First-principles data

Calculations on Zn2Mo3O8 [P63mc] with r2SCAN+U yield a net moment of 0.00 μB per formula unit.

Calculations on GaSi$_2$P$_3$ [P4/m] with r2SCAN yield a net moment of 0.00 μB per formula unit.

Calculations on Ba2CeYO6 [P21/c] with r2SCAN yield a net moment of 1.0 μB per formula unit.

Calculations on BaLaNb$_2$O$_3$N$_3$ [Pc] with HSE06 yield a net moment of 0.00 μB per formula unit.

Calculations on MnPd$_3$O$_6$ [Cmmm] with HISS (remark: other calculations of this phase find no net moment) yield a net moment of 5.0 μB per formula unit.

With r2SCAN, we obtain for Sr$_3$ScAlN$_4$ [Pnna] a net moment of 0.00 μB per formula unit.

With r2SCAN, we obtain for PtAu4 [R-3m] a net moment of 0.00 μB per formula unit.

With r2SCAN, we obtain for NaMnF$_4$ [P2$_1$/c] a net moment of 4.00 μB per formula unit.

With HSEsol, we obtain for HfTi2VO8 [Pm] (remark: another spin order may be lower) a net moment of 1.00 μB per formula unit.

With PBE, we obtain for ZrTi$_2$Al [Cmcm] a net moment of 0.00 μB per formula unit.

With PBEsol, we obtain for FeCoPt$_5$Ni$_3$ [Cm] (remark: another spin order may be lower) a net moment of 8.78 μB per formula unit.

Calculations on Ba$_3$(AsO$_4$)$_2$ (barium arsenate) [R-3m] with HSE06 yield a net moment of 0.00 μB per formula unit.

With PBE+U, we obtain for Ba$_4$VMo$_2$O$_{12}$ [C2/m] (remark: another spin order may be lower) a net moment of 1.01 μB per formula unit.

With PBE+U, we obtain for Sr$_3$VIr$_2$O$_9$ [P6$_3$/mmc] (remark: another spin order may be lower) a net moment of 0.99 μB per formula unit.

With r2SCAN+rVV10, we obtain for La$_3$RhBi [Pnma] a net moment of 0.00 μB per formula unit.

With PBE, we obtain for VPt$_3$ [Pm-3m] a net moment of 1.30 μB per formula unit.

With r2SCAN, we obtain for Ta2InC [R-3m] a net moment of 0.00 μB per formula unit.

With r2SCAN+rVV10, we obtain for YScBrCl2 [C2/m] a net moment of 0.00 μB per formula unit.

Calculations on Co$_6$Sn$_2$N [Fm-3m] with r2SCAN yield a net moment of 4.74 μB per formula unit.

With PBE, we obtain for BaAsBr [Pnma] a net moment of 0.00 μB per formula unit.

Calculations on CrPt$_7$ [I4/mmm] with PBEsol (remark: another spin order may be lower) yield a net moment of 2.40 μB per formula unit.

Calculations on TaNi$_3$ [P2$_1$/m] with HSE06 yield a net moment of 0.00 μB per formula unit.

Calculations on Mn2CoNi [I-4m2] with PBEsol (remark: doubtful; another spin order may be lower) yield a net moment of 1.26 μB per formula unit.

With HSE06, we obtain for BaC$_2$O$_4$·H$_2$O [C2/m] a net moment of 0.00 μB per formula unit.

Calculations on scheelite zirconium germanate with r2SCAN+rVV10 yield a net moment of 0.00 μB per formula unit.

Calculations on Y$_3$Co$_2$Al$_7$ [R-3m] with r2SCAN yield a net moment of 2.45 μB per formula unit.

With SCAN+rVV10, we obtain for CoCu$_3$Al [I4mm] (remark: another spin order may be lower) a net moment of 1.69 μB per formula unit.

Calculations on EuF$_3$ (europium(III) fluoride) [P6$_3$/m] with N12 yield a net moment of 6.0 μB per formula unit.

Calculations on GaGeCN [P3m1] with HSE06 yield a net moment of 0.00 μB per formula unit.

With r2SCAN, we obtain for YNb$_3$O$_6$ [P6$_3$22] a net moment of 0.00 μB per formula unit.

With r2SCAN, we obtain for rutile magnesium fluoride a net moment of 0.00 μB per formula unit.

Calculations on Hf$_2$Co$_4$AgAu [I4/mmm] with PBEsol (remark: another spin order may be lower) yield a net moment of 1.61 μB per formula unit.